hexagonal sodium iodide in P6₃/mmc; DFT-r2SCAN; static dielectric constant 5.0 [observed: NaI (NaCl type, Fm-3m): static permittivity 7.28]